DFT results

Formula, Space group, Functional, Unit cell volume [Å³], Number of formula units Z, Volume per atom [Å³]
Ta7W, Im-3m, PET-OMAD-S (machine-learned potential), 277.6, 2, 17.35